compound, space group, theory, result
Fe₃(P₂O₇)₂, P2₁/c, r²SCAN+U, conventional cell volume (Z = 2) 492.2 Å³
Hf₂ZrN₄, Cmcm, HSE06 hybrid DFT, volume of the unit cell 333.8 Å³; number of atoms in the cell 28
Zr4CN3, Amm2, GGA-PBEsol, volume of the conventional unit cell (Z = 2) 197.5 Å³
Sr2Ru2O9, P-1, r2SCAN meta-GGA, cell volume V (Z = 2) 398.8 Å³; volume per atom 15.34 Å³
BeZn2S3, Imm2, vdW-DF3-opt2, unit-cell volume (Z = 2) 211.3 Å³; volume per atom 17.61 Å³
YbBiSb, Amm2, PET-OMat-S (machine-learned potential), unit-cell volume 337.3 Å³; number of formula units Z 4
NbMoCo₃Al₃, Pmm2, SevenNet-0 (machine-learned potential), cell volume V 110.2 Å³; number of formula units Z 1
Ga2Mo3O12, Pbcn, HSE06 hybrid DFT, unit cell volume 1103 Å³; number of atoms in the cell 68; volume per atom 16.22 Å³